First-principles data

Calculations on Li2CdBr4 in P-42m with r²SCAN yield a min. optical phonon freq. at Γ (imag. as negative) of 47.79 cm⁻¹, a one-third of the trace of the high-frequency dielectric tensor of 2.970, a directionally averaged long-wavelength refractive index of 1.723 and a birefringence (ne − no) of 0.011.

With r²SCAN, we obtain for orthorhombic NiSi in Pmmn, #59 a min. optical phonon freq. at Γ (imag. as negative) of 186.8 cm⁻¹.

With PBEsol, we obtain for rhombohedral ordered In0.4Ga0.6As0.8Sb0.2 in R3m, #160 (fixed In2Ga3P4Sb cell) a min. optical phonon freq. at Γ (imag. as negative) of 29.62 cm⁻¹.

With PET-MAD-S 1.6 (machine-learned potential), we obtain for monoclinic K2Cd2SnTe4 in C2/m, #12 a min. optical phonon freq. at Γ (imag. as negative) of 30.92 cm⁻¹.

With PET-MAD-S 1.6 (machine-learned potential), we obtain for monoclinic HgBeZn2S2Se2 in P2, #3 (+3% shear deformation between [001] and [010]) a min. optical phonon freq. at Γ (imag. as negative) of 45.24 cm⁻¹.

With r²SCAN, we obtain for cubic ordered HfAuIn0.25Ga0.75 in P-43m, #215 a min. optical phonon freq. at Γ (imag. as negative) of 82.78 cm⁻¹.

Calculations on rhombohedral PtCuAl4 in R-3m, #166 with HSE06 yield a min. optical phonon freq. at Γ (imag. as negative) of 95.33 cm⁻¹.

Calculations on rhombohedral Sc2Te2S in R-3m, #166 with r²SCAN+D3(BJ) yield a min. optical phonon freq. at Γ (imag. as negative) of 57.03 cm⁻¹.

With HSE06, we obtain for cubic ScAgCuIn in F-43m, #216 ((001)-plane biaxial strain: +2%, cell clamped out of plane) a min. optical phonon freq. at Γ (imag. as negative) of 93.28 cm⁻¹.

Calculations on ZrMo2SiC4 in P3m1 (+1% biaxial strain in the (10-10) plane, other dimensions held) with r²SCAN yield a min. optical phonon freq. at Γ (imag. as negative) of 84.22 cm⁻¹.

Calculations on trigonal SrMgAg2In2 in P-3m1, #164 with PBEsol yield a min. optical phonon freq. at Γ (imag. as negative) of 51.84 cm⁻¹.

Calculations on orthorhombic Ti2MnVPt4 in Cmmm, #65 with HSE06 yield a min. optical phonon freq. at Γ (imag. as negative) of 86.54 cm⁻¹.